DFT results

compound; space group; method; result
Ba3In2O6; I4/mmm; MACE-MPA-0 (machine-learned potential); "unit cell volume 398.3 Å³; number of atoms in the cell 22"
lead thiosilicate; Ama2; DFT (r2SCAN); volume of the conventional unit cell (Z = 4) 698.0 Å³
CsRb3CaP; P4/nmm; DFT (r2SCAN); unit cell volume (Z = 2) 749.8 Å³
Mg2Cd2ZnO5; Cm; DFT (PBEsol); "unit cell volume 268.2 Å³; number of formula units Z 2"
Zr3As; Pm-3n; HISS; cell volume (Z = 2) 161.4 Å³
PbPt2O6; P-31m; r2SCAN+rVV10; "volume of the conventional unit cell (Z = 1) 113.0 Å³; volume per atom 12.56 Å³"
AuP2SbSe6; C2; PBE+D3(BJ); "unit-cell volume 495.1 Å³; number of atoms in the cell 20; volume per atom 24.75 Å³"
LiPdH; P213; DFT (r2SCAN); "unit-cell volume (12 atoms) 120.0 Å³; volume per atom 10.00 Å³"
Ca2Y3NpN6; C2/m; DFT (r2SCAN); cell volume V (24 atoms) 353.0 Å³
CaBiOCl3; Cmmm; r2SCAN+rVV10; cell volume V (Z = 4) 567.4 Å³
MgScIrNi; F-43m; DFT (LDA); "conventional cell volume (16 atoms) 233.3 Å³; volume per atom 14.58 Å³"
PbHgSSe; P2/m; DFT (PBEsol); cell volume (Z = 2) 194.1 Å³